Computed values

compound  space group  method  result
BiPtY  F-43m  LDA  cell volume 287.2 Å³; number of atoms in the cell 12
Au$_4$Rb$_4$SSe$_2$Te  Imm2  LDA  cell volume 722.6 Å³; number of formula units Z 2
GeSn  R3m  PET-OMat-S (machine-learned potential)  cell volume (hexagonal axes, 30 atoms) 909.4 Å³
Hf2Ta3C5  C2/m  r2SCAN  cell volume 231.8 Å³; number of formula units Z 2
Ag$_2$SSe$_3$SiZn  Cm  HSE06  cell volume (Z = 2) 376.6 Å³
Ba$_5$S$_4$Te  I4/m  PET-OMAD-S (machine-learned potential)  cell volume 678.3 Å³; number of formula units Z 2
O$_2$Ti(B)  C2/m  Buckingham (force field)  cell volume 286.5 Å³; number of formula units Z 8
KS$_2$Y  R-3m  r2SCAN  cell volume (hexagonal axes) 310.6 Å³; number of atoms in the cell 12
Al$_2$Be$_3$Co$_2$Rh$_4$  I4mm  r2SCAN  cell volume 250.6 Å³; number of atoms in the cell 22; volume per atom 11.39 Å³
MoP$_4$Ta$_2$W  P3m1  r2SCAN  cell volume 120.5 Å³; number of formula units Z 1
Al$_2$BiLaO$_6$  I4mm  MACE-MPA-0 (machine-learned potential)  cell volume 227.6 Å³; number of formula units Z 2
Nd(OH)$_3$·H$_2$O  Pnma  r²SCAN+rVV10  cell volume 720.0 Å³; number of formula units Z 8